Simulation summary

## TaSb (P2<sub>1</sub>3)
GGA-PBEsol results
volume of the unit cell (8 atoms): 155.8 Å³

## AuAl<sub>15</sub>Bi<sub>8</sub>As<sub>8</sub> (C2)
r2SCAN+rVV10 results
volume of the unit cell: 1720 Å³
number of atoms in the cell: 64

## SrZnOSe (P63mc)
r2SCANh results
volume of the unit cell (Z = 2): 164.9 Å³

## ZrMoN<sub>2</sub> (P-6m2)
MACE-MPA-0 (machine-learned potential) results
volume of the unit cell (Z = 2): 91.70 Å³

## perovskite DyInO<sub>3</sub>
r2SCAN+rVV10 results
volume of the unit cell (Z = 4): 255.6 Å³

## CaLa<sub>2</sub>TiO<sub>6</sub> (R3)
SevenNet-l3i5 (machine-learned potential) results
volume of the unit cell (hexagonal axes, 30 atoms): 423.2 Å³

## TiAl<sub>2</sub> (P6<sub>3</sub>/mmc)
HSE results
volume of the unit cell (12 atoms): 188.9 Å³

## In<sub>3</sub>GaP<sub>2</sub>As<sub>2</sub> (Amm2)
CHGNet 0.3.0 (machine-learned potential) results
volume of the unit cell: 421.4 Å³
number of formula units Z: 2